Compound	Symmetry	Theory	Volume [Å^3/atom]
Ti4ZnCd	Pmmn	DFT (PBEsol)	16.6